Calculated properties

According to r2SCAN+rVV10, Sr3Ce2PuAs6 (space group C2/m) has an effective mass of holes in the b direction of 1.1 m0, a hole effective mass at 12° from the a axis of 1.6 m0 and a hole mass 12° off the ab-plane normal of 1.9 m0.
According to DFT-r2SCAN, ScNiGe (space group Pnma) has a compression modulus of 133 GPa.
At the r2SCAN+rVV10 with HSE06 band edges level, a bromine-for-chlorine substitution in lithium niobium chloride (LiNb<sub>6</sub>Cl<sub>19</sub>) (space group Pmma) (site 2f at 0.25 0.5 0.58, in the growth that favours it most) shows a formation energy with the Fermi level at midgap of 0.11 eV.
At the DFT-r2SCAN level, europium gallium oxide (Eu<sub>3</sub>GaO<sub>6</sub>) (space group Cmc2<sub>1</sub>) (at 300 K) shows a phonon frequency below which 50% of the heat is carried for a grain size of 100 nm of 62 cm^-1 and a phonon frequency below which 90% of the heat is carried for a grain size of 100 nm of 162 cm^-1.
At the r2SCAN+rVV10 level, potassium lanthanum silver sulfide (KLa<sub>2</sub>AgS<sub>4</sub>) (space group Cmcm) shows a DOS-weighted average of E − E<sub>VBM</sub> over occupied La 4f states of -1.26 eV, a 3p-projected electron count per S site in the occupied bands of 4.8 and a DOS-weighted average of E − E<sub>VBM</sub> over occupied S 3p states of -1.86 eV.
According to r2SCAN+rVV10, a-Sn<sub>0.49</sub>Zn<sub>0.26</sub>Al<sub>0.18</sub>In<sub>0.07</sub>O<sub>1.62</sub> (remark: a learned potential made the glass; this method failed its lab check; its conductivities tend to be low) has an AF thermal conductivity at 100 K of 0.422 W/(m·K), an AF thermal conductivity at 150 K of 0.572 W/(m·K), an AF thermal conductivity at 200 K of 0.678 W/(m·K), an AF thermal conductivity at 250 K of 0.753 W/(m·K), an AF thermal conductivity at 400 K of 0.873 W/(m·K) and an AF thermal conductivity at 500 K of 0.909 W/(m·K).
At the r2SCAN + spin-orbit coupling level, Hf<sub>3</sub>Fe<sub>8</sub>In intermetallic (space group R3m) shows a magnetization due to electron spin of 1.05 T.
At the r2SCAN with HSE06 band edges level, a vacant oxygen site in 9R perovskite barium metasilicate (site 18h at 0.14 0.86 0.56, in the growth that favours it most) (remark: further charges may be stable) shows a formation energy with the Fermi level at midgap of -0.40 eV.
According to DFT-r2SCAN, Nb<sub>7</sub>Au intermetallic (space group P4/mmm) (remark: metallic, and in good metals electrons carry most of the heat) has a B/G ratio of 3.82, a speed of sound (longitudinal) of 5.00 km s⁻¹, a transverse sound velocity of 2.20 km s⁻¹, a Debye-averaged speed of sound of 2.48 km s⁻¹, a Debye temperature of 283 K and a theoretical minimum κ<sub>L</sub> of 0.76 W/(m·K).
According to DFT-r2SCAN, La2HfZrPt2 (space group Ibam) has an unscreened free-carrier plasma energy ħω_p of 4.10 eV, a lowest unscreened intraband plasma energy over electric-field directions of 3.91 eV, a lowest plasmon energy ħω_pl of 12.64 eV, an opaque-surface solar absorptance α<sub>sol</sub> of 47 %, a fraction of daylight transmitted by a 10-nm-thick film of 26 % and a hyperbolic window width of 0.00 eV.
At the DFT-r2SCAN level, NaNi2S2 (space group P-3m1) shows an atomic volume of 16 Å^3/atom.
At the DFT-r2SCAN level, Pd3Cu2Zn (space group P4/mmm) shows a ΔH<sub>f</sub> of -0.3 eV/atom.
At the DFT-HSE06 level, YMn2Ge2 (space group I4/mmm) (remark: doubtful) shows an atomic volume of 19 Å^3/atom.
According to r2SCAN + spin-orbit coupling, p-type carriers in trilithium heptaphosphide (Li<sub>3</sub>P<sub>7</sub>) (space group P2<sub>1</sub>2<sub>1</sub>2<sub>1</sub>) has a thermoelectric power at 600 K and a carrier density of 1e+18 cm⁻³ of 662 μV/K, a thermoelectric power at 600 K and a carrier density of 1e+19 cm⁻³ of 463 μV/K, a thermoelectric power at 600 K and a carrier density of 1e+20 cm⁻³ of 268 μV/K and a thermoelectric power at 600 K and a carrier density of 1e+21 cm⁻³ of 90 μV/K.
At the MS1 level, MnPb intermetallic (space group P2<sub>1</sub>3) shows an electronic DOS in a window of about ±0.2 eV centered on the Fermi energy of 0.607 states/eV per atom, a spin polarization near E<sub>F</sub> of -42.31 % and a maximum spin magnetic moment on a single atom of 4.076 μ_B.
At the SG4 level, magnesium zirconium nitride (Mg<sub>2</sub>ZrN<sub>2</sub>) (space group P-3m1) shows a lowest zone-centre optic mode frequency (negative when imaginary) of 173.4 cm^-1.